DFT results

Q: What does HSE06 give for ZnCoFe₄O₈ (R3m, No. 160) (temperature: 300)?
A: The four-phonon scattering fraction for heat-carrying phonons at 300 K (BTE, HSE06) is 5.2 % and the phonon mean-free-path at a normalised accumulated thermal conductivity of 0.5 at 300 K (Peierls–Boltzmann equation, HSE06) is 121.5 nm.

Q: What does HSE06 give for CrGeO₃ (P-31m, No. 162) (temperature: 300)?
A: The four-phonon scattering fraction for heat-carrying phonons at 300 K (BTE, HSE06) is 2.3 %, the phonon mean-free-path at a normalised accumulated thermal conductivity of 0.5 at 300 K (Peierls–Boltzmann equation, HSE06) is 281.1 nm and the relative increase in HSE06 κph at T = 300 K with all elements monoisotopic is 4.0 %.